Simulation summary

At the HSE06 hybrid DFT level, Lu2BiO2 in I4/mmm, No. 139 shows an average DOS within approximately ±0.4 eV of the Fermi level of 0.093 states/eV per atom.

According to r2SCAN+SOC, Lu substituting for Y (next to 3 As, 2 Bi and 1 Se) in Y4BiAs2Se in P2/m, No. 10 (1 out of 16) has an average DOS within approximately ±0.4 eV of the Fermi level of 0.270 states/eV per atom.

According to DFT-LDA, CrPt2Cd in P4/mmm has an average DOS within approximately ±0.4 eV of the Fermi level of 0.696 states/eV per atom and a largest on-site spin moment of 1.625 Bohr magnetons.

According to GGA-PBEsol, CaLa3Fe4C4 in I4mm, No. 107 has an average DOS within approximately ±0.4 eV of the Fermi level of 0.941 states/eV per atom, an arithmetic mean of the Voigt and Reuss shear moduli of 28.99 GPa, a Hill-averaged Young's modulus of 76.73 GPa, a highest zone-center phonon frequency of the computed cell of 582.5 cm⁻¹, a ΔE_mix vs. P4/nmm CaFeC and P4/nmm LaFeC of 9.231 meV/atom and a ν_H of 0.323.

At the r2SCAN meta-GGA level, a neutral Al-on-Nb antisite (next to 4 Nb and 12 V) in Nb3V8Al in P3m1 (36-atom cell) shows an average DOS within approximately ±0.4 eV of the Fermi level of 1.134 states/eV per atom.

According to r2SCAN+rVV10, Mo2Sn3S6Se4 in P3m1 (on the lattice of V2Sn3S6Se4) (remark: doubtful: the average over energy may be far from the value at the Fermi level itself, and can even change the other way) has an average DOS within approximately ±0.4 eV of the Fermi level of 0.306 states/eV per atom.

At the HSE06 hybrid DFT level, NbFe2Co8 in C2/m (+5.4% shear strain between [010] and [100]) shows an average DOS within approximately ±0.4 eV of the Fermi level of 0.372 states/eV per atom, a spin polarisation in the vicinity of the Fermi level of -33.34 % and a largest on-site spin moment of 3.179 Bohr magnetons.

At the r2SCAN meta-GGA level, a neutral N vacancy (site 2 of 3) in Zr5TiN6 in P-3m1, No. 164 (simulation box of 36 atoms) shows an average DOS within approximately ±0.4 eV of the Fermi level of 0.357 states/eV per atom.

At the GGA-PBEsol level, orthorhombic monostrontium ruthenate (applied [100]–[010] shear of +0.75%) shows an average DOS within approximately ±0.4 eV of the Fermi level of 0.834 states/eV per atom, a ΔE vs. the undeformed cell of 0.137 meV/atom and a stress in shear of 0.505 GPa.

At the HSE06 hybrid DFT level, Mg3Hg3Se5Te in C2/m, No. 12 shows an average DOS within approximately ±0.4 eV of the Fermi level of 0.167 states/eV per atom.

According to DFT-LDA, La2AsSe in P4/mmm, No. 123 has an average DOS within approximately ±0.4 eV of the Fermi level of 0.346 states/eV per atom.

According to GGA-PBEsol, Au7InSn2Sb2 in Fmmm, No. 69 has an average DOS within approximately ±0.4 eV of the Fermi level of 0.437 states/eV per atom.

According to BLYP, Hf6O in R-3, No. 148 has an average DOS within approximately ±0.4 eV of the Fermi level of 0.610 states/eV per atom.

According to GGA-PBEsol, a neutral Pt vacancy (next to 8 Al, 1 Ni and 5 Pt) in IrPt2Ni3Al6 in P4mm, No. 99 (simulation box of 48 atoms) (remark: doubtful: a reported test of magnetic order or of stability may not show what is said of it) has an average DOS within approximately ±0.4 eV of the Fermi level of 0.374 states/eV per atom.

At the AM05 level, Sc3Co6CdIn2 in C2/m, No. 12 shows an average DOS within approximately ±0.4 eV of the Fermi level of 0.916 states/eV per atom.

At the r2SCAN meta-GGA level, Ta12Ir3Rh in Fm-3, No. 202 shows an average DOS within approximately ±0.4 eV of the Fermi level of 0.509 states/eV per atom and a ΔE_mix vs. Pm-3n Ta3Ir and Pm-3n Ta3Rh of 0.267 meV/atom.

At the GGA-PBEsol level, Rh3Ni in Pm-3m (remark: doubtful) shows an average DOS within approximately ±0.4 eV of the Fermi level of 1.485 states/eV per atom and a largest on-site spin moment of 0.784 Bohr magnetons.

At the GGA-PBEsol level, a neutral Ti vacancy (site 2 of 3) in Ti5Ru4Pd in P4/mmm, No. 123 (simulation box of 40 atoms) shows an average DOS within approximately ±0.4 eV of the Fermi level of 0.622 states/eV per atom.

At the r2SCAN+SOC level, Ta substituting for Mo in molybdenum diphosphide in Cmc21, No. 36 (1 out of 12) shows an average DOS within approximately ±0.4 eV of the Fermi level of 0.192 states/eV per atom.

At the r2SCAN meta-GGA level, Fe substituting for Ir in IrCo6 in P-6m2, No. 187 (doped with 16.7% iron) shows an average DOS within approximately ±0.4 eV of the Fermi level of 0.854 states/eV per atom, a spin polarisation in the vicinity of the Fermi level of -58.59 % and a largest on-site spin moment of 2.861 Bohr magnetons.

According to GGA-PBEsol, CoRuFe16 in C2/m, No. 12 has an average DOS within approximately ±0.4 eV of the Fermi level of 1.601 states/eV per atom.

At the r2SCAN+SOC level, Cu3AgAl3 in R3, No. 146 shows an average DOS within approximately ±0.4 eV of the Fermi level of 0.268 states/eV per atom.

At the GGA-PBEsol level, Nb7Ni in R-3m, No. 166 (ε_[11-20] = -0.5%, uniaxial) shows an average DOS within approximately ±0.4 eV of the Fermi level of 0.975 states/eV per atom, a ΔE vs. the undeformed cell of 0.147 meV/atom and a longitudinal stress in uniaxial tension (+) or compression (−) of -0.718 GPa.

According to HSE06+D3(BJ), C10H6Br2AgAt4N2 in P-1, No. 2 (at 1 GPa) (remark: doubtful: the average over energy may be far from the value at the Fermi level itself, and can even change the other way) has an average DOS within approximately ±0.4 eV of the Fermi level of 0.121 states/eV per atom.